Compound & Space group & Functional & Remark & Result \\
\hline
LaNi2GeN & Cmcm & PBEsol & - & cell volume V (20 atoms) 284.9 Å³ \\
TlRbLi2Se2 & P4mm & PBEsol & - & unit cell volume 149.2 Å³; number of formula units Z 1; volume per atom 24.86 Å³ \\
AgGa$_{3}$As$_{2}$Se$_{2}$ & No. 115 & PET-MAD-S 1.6 (machine-learned potential) & - & volume of the unit cell 191.3 Å³; number of atoms in the cell 8 \\
Ag$_{2}$CdSnS$_{2}$Se$_{2}$ & No. 1 & PET-MAD-S 1.6 (machine-learned potential) & - & unit cell volume 424.4 Å³; number of atoms in the cell 16; volume per atom 26.52 Å³ \\
Cs$_{3}$AgTe$_{2}$O$_{8}$ & No. 164 & r2SCAN & - & unit-cell volume (14 atoms) 292.5 Å³ \\
YAu$_{2}$Zn$_{5}$ & No. 71 & PBEsol & - & cell volume (Z = 2) 275.9 Å³ \\
CdPbBi2 & P-4m2, No. 115 & LDA & - & cell volume V 113.0 Å³; number of formula units Z 1 \\
HfSnO$_{4}$ & No. 113 & r2SCAN & - & unit cell volume (12 atoms) 147.6 Å³ \\
Sn$_{4}$FeAl$_{2}$O & No. 164 & GAM & doubtful & unit cell volume (8 atoms) 150.7 Å³; volume per atom 18.84 Å³ \\
ZrIr$_{4}$Ga & No. 216 & SevenNet-l3i5 (machine-learned potential) & - & volume of the conventional unit cell (Z = 4) 406.2 Å³ \\
Ca$_{3}$MgO$_{4}$ & No. 65 & r2SCAN & - & unit cell volume (Z = 2) 203.4 Å³ \\
Cu2HgSnSe2STe & Cm & r2SCAN & - & unit cell volume 401.7 Å³; number of atoms in the cell 16 \\